Calculated properties

| compound | space group | system | functional | remark | result |
|---|---|---|---|---|---|
| amorphous Fe–Co–Y (68 at.% Fe, 19 at.% Co and 13 at.% Y) | - | - | DFT (r2SCAN) | a learned potential made the glass | density 7.10 g/cm³ |
| orthorhombic CaPdPtGa₅ | Imm2 | - | DFT (r2SCAN) | - | unscreened plasma energy of free electrons 5.21 eV; least unscreened plasma energy over polarisations 4.64 eV; lowest plasmon 14.22 eV; plasmonic quality −ε1/ε2 at 633 nm 0.48; sunlight absorbed by an opaque piece 34 %; daylight through a 10 nm film 20 % |
| HgCd2S3 | Imm2 | - | PBEsol, with the gap widened to HSE06's | - | electronic permittivity with the gap widened to HSE06's 6.2; static permittivity with the gap widened to HSE06's 12.2 |
| Cs2US4 | I4/mmm | - | r2SCAN+rVV10 | - | electron mass (in the ab plane) 1.6 m_e |
| monoclinic Rb₂Cu₂ZrSe₄ | C2/m | - | r2SCAN+rVV10 | - | absorption of a small sphere in water (400 to 700 nm) 12 μm²/μm³; absorption of a small sphere in water (700 to 1350 nm) 1.5 μm²/μm³ |
| monoclinic Ag₂SiTe₃ | P2₁/c | - | r2SCAN+rVV10 | - | bulk over shear modulus 2.55; longitudinal sound speed 2.96 km/s; transverse sound speed 1.50 km/s; mean sound speed 1.69 km/s; Debye temperature 164 K; minimum lattice thermal conductivity 0.35 W/(m K) |
| AgInSnSe2S2 | Imma | (110) surface | r2SCAN+rVV10 | - | surface energy 0.51 J/m² |
| monoclinic Rb₂PuO₂F₄ | C2/m | - | DFT (r2SCAN) | - | distance to the next valence band of its spin 0.31 eV; distance to the valence top of the other spin 0.89 eV |
| triclinic ordered Sb₂Se₀.₇₅S₂.₂₅ | P1̄ | - | r2SCAN+rVV10 and r2SCAN | - | electron Frohlich coupling 1.37; electron polaron binding 31 meV; electron polaron mass 0.64 m_e; hole Frohlich coupling 1.60; hole polaron binding 38 meV; hole polaron mass 1.2 m_e |
| sellaite (magnesium difluoride) | - | Al replacing Mg (Al_Mg), in the growth that favours it most | r2SCAN with HSE06 band edges | further charges may be stable | formation energy with Fermi level at valence band top (charge +1) -6.16 eV; formation energy with Fermi level at valence band top (charge -1) 12.31 eV |
| CdZnO2 | Pna21 | holes | HSE06 + spin-orbit coupling | - | Seebeck coefficient at 300 K (doping 1e+18 per cm³) 624 μV/K; Seebeck coefficient at 300 K (doping 1e+19 per cm³) 426 μV/K; Seebeck coefficient at 300 K (doping 1e+20 per cm³) 236 μV/K; Seebeck coefficient at 300 K (doping 1e+21 per cm³) 93 μV/K |
| HfTiVN3 | P3m1 | +1.6% biaxial strain in the (0001) plane | MS-PBEl | - | theoretical band gap 0.00 eV |
| hexagonal Nb₅Si₃B(101̄0) | P6₃/mcm | outermost layer Si, subsurface Nb | DFT (r2SCAN) | - | outer atoms move out from slab middle (Si) -0.02 Å |
| Cu₂HgSiTe₄ (001) (I4̄2m)/BaTiO₃ (100) (Amm2) interface | - | - | r2SCAN+rVV10 with HSE06 band edges | - | valence offset (film less substrate) 2.86 eV; conduction offset (film less substrate) 0.0425 eV |
| tetragonal MnCu₅In₂ | P4/mmm | - | DFT (r2SCAN) | - | electrons per atom (filled shells, In 5p) 3.0; band centre from the Fermi level (filled shells, In 5p) -3.58 eV |
| Sr2CuIrO6 | I4/m | - | DFT (r2SCAN) | - | energy above hull 0.0 meV/atom; density 7.14 g/cm³; formation energy with spin-orbit coupling -1.824 eV/atom |
| ZrN (100) (Fm3̄m)/CsPbF₃ (100) (Pm3̄m) | - | - | r2SCAN+rVV10 | - | shortest distance across 2.25 Å; interface dipole 0.548 eV |
| rhombohedral ordered Zn₀.₄Cd₀.₆S₀.₆Se₀.₄ | R3m | - | PET-OMat-S (machine-learned potential) | - | lowest optical phonon at the zone centre (negative if imaginary) 28.06 cm⁻¹ |
| ZnSTe (Te fraction 0.3125)/ZnSe interface on a (001) ZnSe substrate | - | - | HSE06 + spin-orbit coupling | - | theoretical second layer's gap 2.323 eV |
| hexagonal Ti₅Si₃N | P6₃/mcm | - | DFT (r2SCAN) | - | ratio of the second-greatest to the greatest of the three principal plasma energies 0.74; share of sunlight that a flat surface absorbs 47 %; transmittance of daylight through a film 10 nm thick 24 %; plasmonic quality −ε1/ε2 at 633 nm 0.00; reflectance at 633 nm 52 %; contrast of the reflectance between polarisations at 633 nm 6 points |
| trigonal AlBPSb | P3m1 | +1% biaxial strain in the (0001) plane | PBEsol on HSE06 bands + spin-orbit coupling | - | electron mobility at 300 K (mean over directions) 596.4 cm²/(V s); electron mobility at 300 K (in the strained plane, on average) 558.9 cm²/(V s); electron mobility at 300 K (normal to the strained plane) 671.5 cm²/(V s); hole mobility at 300 K (mean over directions) 1180 cm²/(V s); hole mobility at 300 K (in the strained plane, on average) 1546 cm²/(V s); hole mobility at 300 K (normal to the strained plane) 447.8 cm²/(V s) |
| NiPt3 | P-6m2 | - | DFT (r2SCAN) | - | cohesive energy with spin-orbit coupling 5.00 eV/atom |
| amorphous ZrYSiON (25.9 at.% Zr, 10.1 at.% Y, 2.7 at.% Si, 39.2 at.% O and 22.1 at.% N) | - | - | r2SCAN with HSE06's shift | a learned potential made the glass | theoretical Tauc gap 3.416 eV; refractive index at 633 nm 2.382 |
| trigonal Hf₃VC₂As₂ | P3m1 | - | DFT (r2SCAN) | metallic, and in good metals electrons carry most of the heat | bulk over shear modulus 1.52; longitudinal sound speed 5.46 km/s; transverse sound speed 3.23 km/s; mean sound speed 3.58 km/s; Debye temperature 434 K; minimum lattice thermal conductivity 1.1 W/(m K) |
| monoclinic Na₂CuPt₂O₆ | C2/m | - | r2SCAN shifted to the HSE06 gap | - | refractive index at 589 nm (perpendicular to the ab plane) 1.95; refractive index at 589 nm (along a) 2.29; refractive index at 589 nm (along b) 2.30 |
| In3SbP3As | Amm2 | - | hybrid DFT (HSE06) | - | lowest optical phonon at the zone centre (negative if imaginary) 14.72 cm⁻¹ |
| amorphous Al57Si26Y17 oxide | - | - | DFT (r2SCAN) | a learned potential made the glass | formation energy -3.187 eV/atom |
| tetragonal Mg₂AgInS₄ | I4̄2m | Bi replacing Mg (Bi_Mg), 1 in 10 | DFT (LDA) | doubtful: it includes the strain energy of another functional's geometry | substitution energy 4.21 eV |
| cubic Mg₃MnS₄ | P4̄3m | - | DFT (r2SCAN) | - | Neel temperature 5.4 K; mean field temperature 9.4 K; Curie Weiss temperature -28 K; magnon bandwidth 1.5 meV; fastest magnon speed 1.2 km/s; slowest magnon speed 0.65 km/s |
| orthorhombic vanadium(III) oxide bromide (VOBr) | Pmmn | - | r2SCAN+U+rVV10 | - | nearest neighbours (V–O) 1.96 Å; nearest neighbours (V–Br) 2.52 Å |
| Na5TaO5 | C2/c | at 600 K | DFT (r2SCAN) | - | frequency below which heat is carried in 100 nm grains (50%) 62 cm-1; frequency below which heat is carried in 100 nm grains (90%) 391 cm-1 |
| delta-titanium(II) hydride | Fm3̄m | - | optB86b-vdW | - | net moment 0.00 μB per atom |